[r2SCAN meta-GGA] ordered K0.5Na0.5TaO3 (#123): distance to the convex hull = 13 meV per atom, E_coh = 6.39 eV per atom, density = 6.91 g/cm^3, DFT+SOC formation energy = -2.897 eV per atom
[r²SCAN+rVV10] C12H22CdCl2N4S2 (#2): distance to the convex hull = 141 meV per atom, E_coh = 4.26 eV per atom, density = 1.75 g/cm^3
[r²SCAN+rVV10] C2H7O8PSr (P21/c): distance to the convex hull = 91 meV per atom, E_coh = 4.66 eV per atom, density = 2.60 g/cm^3
[r²SCAN+rVV10] I8Li6Pb (#225): distance to the convex hull = 15 meV per atom, E_coh = 2.85 eV per atom, density = 4.70 g/cm^3, DFT+SOC formation energy = -1.194 eV per atom
[r²SCAN+rVV10] AsLaTe (#62): distance to the convex hull = 0.0 meV per atom, E_coh = 4.79 eV per atom, density = 6.64 g/cm^3, DFT+SOC formation energy = -1.520 eV per atom
[r²SCAN+rVV10] Cs2Pr2ThTe6 (C2/m) (remark: 4f levels left out): distance to the convex hull = 10 meV per atom, density = 5.22 g/cm^3, DFT+SOC formation energy = -1.586 eV per atom
[r²SCAN+rVV10] Br2Fr4O (#139): distance to the convex hull = 77 meV per atom, density = 5.69 g/cm^3, DFT+SOC formation energy = -1.572 eV per atom
[r2SCAN meta-GGA] Ce3PdS6 (#36): distance to the convex hull = 120 meV per atom, E_coh = 5.20 eV per atom, density = 5.16 g/cm^3
[r²SCAN+U] Cr3GaMn2O8 (#166): distance to the convex hull = 1 meV per atom, density = 5.10 g/cm^3
[r²SCAN+rVV10] BrFGe (#11): distance to the convex hull = 40 meV per atom, E_coh = 3.50 eV per atom, density = 4.14 g/cm^3
[r2SCAN meta-GGA] Bi9O26Si6 (#1): distance to the convex hull = 82 meV per atom, E_coh = 5.00 eV per atom, density = 7.03 g/cm^3, DFT+SOC formation energy = -1.909 eV per atom
[r²SCAN+rVV10] GdP2Rb3S8 (#4): distance to the convex hull = 0.0 meV per atom, E_coh = 4.01 eV per atom, density = 3.31 g/cm^3
[r2SCAN meta-GGA] AgAsO6Te (#163): distance to the convex hull = 0.0 meV per atom, E_coh = 3.77 eV per atom, density = 5.82 g/cm^3, DFT+SOC formation energy = -0.980 eV per atom
[r²SCAN+rVV10] C6H11NO4 (#5): distance to the convex hull = 137 meV per atom, E_coh = 4.52 eV per atom, density = 1.50 g/cm^3
[r2SCAN meta-GGA] CsO4Tc (#62): distance to the convex hull = 0.0 meV per atom, E_coh = 4.91 eV per atom, density = 4.02 g/cm^3
[r²SCAN+U] Cu2Na2O6Po (#12): distance to the convex hull = 10 meV per atom, density = 5.55 g/cm^3, DFT+SOC formation energy = -1.106 eV per atom
[r²SCAN+U] CaF6MnZn (#163): distance to the convex hull = 65 meV per atom, density = 3.89 g/cm^3
[r²SCAN+U] F11Np2Rb (#72): distance to the convex hull = 18 meV per atom, density = 4.33 g/cm^3
[r²SCAN+rVV10] Cl2S2TbTm (#25) (remark: 4f levels left out): distance to the convex hull = 20 meV per atom, density = 4.92 g/cm^3
[r²SCAN+rVV10] C7H10N2O5 (#4): distance to the convex hull = 235 meV per atom, E_coh = 4.69 eV per atom, density = 1.73 g/cm^3
[r²SCAN+U] CeO8TlW2 (#15): distance to the convex hull = 0.0 meV per atom, density = 8.18 g/cm^3
[r²SCAN+rVV10] Ag2Cl6PbSr (#148): distance to the convex hull = 73 meV per atom, E_coh = 3.44 eV per atom, density = 4.23 g/cm^3, DFT+SOC formation energy = -1.481 eV per atom
[r2SCAN meta-GGA] Sr6Ir(CN2)2N3 (P21212): distance to the convex hull = 0.0 meV per atom, E_coh = 5.02 eV per atom, density = 4.95 g/cm^3, DFT+SOC formation energy = -0.857 eV per atom
[r²SCAN+U] RbBa2CeBr8 (P2/m): distance to the convex hull = 80 meV per atom, density = 3.68 g/cm^3
[r²SCAN+rVV10] Cl6Cs2HgNb (#12): distance to the convex hull = 114 meV per atom, E_coh = 3.43 eV per atom, density = 3.40 g/cm^3, DFT+SOC formation energy = -1.728 eV per atom
[r2SCAN meta-GGA] AlMgRhTi (#216): distance to the convex hull = 64 meV per atom, E_coh = 4.47 eV per atom, density = 5.56 g/cm^3
[r²SCAN+rVV10] Cl6Hg3Te2U (#14): distance to the convex hull = 0.0 meV per atom, E_coh = 3.02 eV per atom, density = 5.94 g/cm^3, DFT+SOC formation energy = -1.259 eV per atom [expt.: Cl6Hg3Te2U (monoclinic): density 5.929 g/cm³ (153 K, calculated from X-ray cell)]
[r2SCAN meta-GGA] Cd3LiO4Rb (#8): distance to the convex hull = 3 meV per atom, E_coh = 3.25 eV per atom, density = 5.88 g/cm^3
[r²SCAN+rVV10] C12H8Cu3N14O6 (#2): distance to the convex hull = 440 meV per atom, E_coh = 4.83 eV per atom, density = 2.21 g/cm^3
[r²SCAN+rVV10] C7H14N2O4 (P-1): distance to the convex hull = 138 meV per atom, E_coh = 4.44 eV per atom, density = 1.42 g/cm^3
[r²SCAN+rVV10] AgBr12Pb5 (#12): distance to the convex hull = 51 meV per atom, E_coh = 2.91 eV per atom, density = 5.71 g/cm^3, DFT+SOC formation energy = -0.802 eV per atom
[r²SCAN+rVV10] Cs3Sm2AcSe6 (C2/m) (remark: 4f levels left out): distance to the convex hull = 8 meV per atom, density = 5.56 g/cm^3, DFT+SOC formation energy = -2.044 eV per atom